Simulation summary

formula  symmetry  functional  remark  B_0 [GPa]  measured
Na2Sn2S3  Cm  r2SCAN+rVV10  -  25  -
Tl2Ho5In(AsO4)8  Pmm2  r2SCAN+rVV10  -  147  -
zinc-blende ZnS  F-43m  PBEsol, Reuss's bound at 300 K, on the crystal relaxed again in that  -  76  bulk modulus = 77.6 GPa (zincblende)
LuAuAg  I4mm  MACE-MPA-0 (machine-learned potential)  -  98  -
La3MoW2N6  C2/m  DFT (PBEsol)  doubtful: it relaxed to a cell whose proportions differ from the given one's by over 8%  200  -
Sn5Ca2Te8  P4/mmm  r2SCAN+rVV10  -  43  -
Al4Ca3Si2  C2/m  DFT (r2SCAN)  -  53  -
TiNa2O3  Imm2  PET-MAD-S 1.6 (machine-learned potential)  -  67  -
Ag8Se  Cmmm  DFT (r2SCAN)  -  87  -
ilmenite CdSnO3  R-3  DFT (r2SCAN)  -  152  CdSnO3 (phase not stated): bulk modulus = 185 GPa
GaPd6Y  P4/mmm  DFT (PBEsol)  -  163  -
Ba2AsTaO6  Fm-3m  DFT (LDA)  -  165  -
Al4Au2Hf3  C2/m  DFT (r2SCAN)  -  138  -
HgCs2SiSe4  I-42m  DFT (PBEsol)  -  22  -
VMgBaF6  P-31c  r2SCAN+U  -  66  -
FeTiO4  I-4m2  r2SCAN+U  -  167  -